First-principles data

Ni2Zr3S6 (space group P31m), start: r²SCAN, carriers: electrons
functional: G0W0 from r²SCAN
assured electron density-of-states effective mass (G0W0): 2.08 m_e
G0W0 Fermi surface complexity factor for electrons: 3.3
assured electron complexity factor (G0W0): 3.3

orthorhombic Br5K2Pr (space group Pnma)
functional: r²SCAN+rVV10
bulk modulus: 21 GPa

Y2SbTe4 (space group R-3m), (0001) surface
functional: r²SCAN+rVV10
WF: 4.78 eV

orthorhombic Mo3Nb3W (space group Fmm2), -2.25% strain applied along the [010] axis
functional: PBEsol
average DOS within approximately ±0.2 eV of the Fermi level: 0.590 states/eV per atom
elastic strain energy: 6.699 meV/atom
uniaxial tensile stress (negative in compression): -5.723 GPa

trigonal CsF6MnPu (space group P312)
functional: HSE06
theoretical minimum direct band gap: 3.83 eV

monoclinic ordered AuAlS0.5Se1.5 (space group C2)
functional: r2SCAN
softest optical mode frequency at q = 0 (negative if unstable): 41.68 cm⁻¹

Tl2CaTe2 (space group R-3m), temperature: 300, mass of: Ca, mass: 173.0
functional: Boltzmann equation in PET-MAD, on a structure that the potential relaxed and DFT didn't, with Ca's mass set to 173
proportion of lattice thermal conductivity due to intermode tunnelling at 300 K (Boltzmann transport, ML interatomic potential, modified mass for one element): 8.00 %
relative contribution of four-phonon processes to the scattering of heat-carrying modes at 300 K, from the Boltzmann transport equation with a machine-learned potential and one element's atomic mass modified: 16.0 %
phonon MFP at 50% κL accumulation at 300 K from the MLIP-based BTE with the atomic mass of one element modified: 9.1 nm
a-axis phonon thermal conductivity κph at T = 300 K (Boltzmann transport, machine-learned force field, one element's mass artificially changed): 1.18 W m⁻¹ K⁻¹
BTE-calculated LTC along the b axis at 300 K using a machine-learned force field with one element assigned a different mass: 1.18 W m⁻¹ K⁻¹
lattice thermal conductivity along the c axis at 300 K (BTE, machine-learning potential) with the atomic mass of one element changed: 0.63 W m⁻¹ K⁻¹

cubic Al4PtRh3 (space group Im-3m)
functional: MACE-MPA-0 (machine-learned potential)
mean atomic volume: 13.8 Å^3/atom